| formula | symmetry | system | theory | remark | result |
|---|---|---|---|---|---|
| Cu2B2SeS3 | C2 | (11-1) surface, ending in S over B, from the bulk band edges | r²SCAN | - | surface electron affinity χ 3.38 eV |
| K₂InUBr₆ | C2/m, #12 | - | r²SCAN+U shifted to the HSE06 gap | - | refractive index n (λ → ∞) 1.81; high-frequency dielectric constant ε_∞ 3.29; refractive index at 589 nm 1.89; optical anisotropy Δn in the long-wavelength limit 0.015; birefringence Δn at 589 nm 0.014; Abbe number V_d 12 |
| CoPd₃Se₈ | C2/m, #12 | - | r²SCAN+rVV10 | - | computed bandgap energy 0.00 eV |
| Y₃Co₂Au | P4/mmm, #123 | - | r²SCAN | - | distance between the nearest yttrium and cobalt atoms 2.92 Å; distance between the nearest yttrium and gold atoms 3.09 Å |
| LiEuCo₄P₄ | P4/mmm, #123 | - | r²SCAN | - | 400–700 nm absorption cross section per volume of a sphere in water in the small-particle limit 22 μm²/μm³; 700–1350 nm absorption cross section per volume of a sphere in water in the small-particle limit 6.5 μm²/μm³ |
| CaAuBi | P6₃mc, #186 | in the unit cell of CaAuSb | r²SCAN | - | softest optical mode frequency at q = 0 (negative if unstable) 50.45 cm⁻¹ |
| NaMn₃CrSe₅ | Ama2, #40 | - | r²SCAN | - | net spin moment 0.00 μB/atom |
| Ti4Pd3PtGe4 | P-43m | - | rev-vdW-DF2 | - | average volume per atom 17.7 Å^3/atom |
| Mg₂Ni₃Si | R-3m, #166 | (10-11) slab, a half-occupied layer of Ni termination above Mg | r²SCAN | - | surface energy σ 1.92 J m⁻² |
| LaRhAl₄Si₂ | P4/mmm, #123 | - | r²SCAN | - | reflectance (λ = 450 nm) 51 %; reflectance (λ = 550 nm) 54 %; reflectance (λ = 633 nm) 56 %; reflectance (λ = 650 nm) 56 % |
| Ti₄RuAg | P4/mmm, #123 | - | r²SCAN+SOC | - | average volume per atom 16.2 Å^3/atom |
| Y(SeO₃)F | P-1, #2 | - | r²SCAN | - | shear modulus μ 24.4 GPa; tensile modulus 59.9 GPa; Poisson coefficient 0.23; density 3.98 g/cm^3; bulk modulus −V(∂P/∂V) 23.2 GPa; universal anisotropy index A^U 11 |
| AgCuNp₂O₈ | P-1, #2 | - | r²SCAN | - | average volume per atom 13.0 Å^3/atom |
| HfVO4 | C2/m | at 300 K | r²SCAN+U | - | median MFP of heat-carrying phonons 55 nm; κ-weighted median phonon speed 2.8 km s⁻¹; median lifetime of heat-carrying phonons 15 ps |
| glassy (HfO₂)₀.₅₅(TiO₂)₀.₄₅ | - | - | r²SCAN with HSE06's shift | a learned potential made the glass | computed optical gap E_opt from Tauc extrapolation 4.239 eV; refractive index at 633 nm 2.229 |
| Al₁₂Si | Im-3, #204 | - | r²SCAN | - | bulk modulus K 80 GPa |